Simulation summary

According to r²SCAN, for the best-conducting or the mean polarisation, HfZrN2 [#123] (wavelength: 633, thickness: 10) has a lowest plasmon excitation energy (polarization-averaged or polarized along the best-conducting direction) of 3.40 eV.
At the r²SCAN, for the best-conducting or the mean polarisation level, Li2Cu7Zn3 [Fmmm] shows a lowest plasmon excitation energy (polarization-averaged or polarized along the best-conducting direction) of 10.49 eV.